First-principles data

formula; symmetry; method; interband ε2 at 3 eV; interband ε2 at 5 eV
MgRu₂Al₂; P4/mbm; r²SCAN; 6.9; 8.4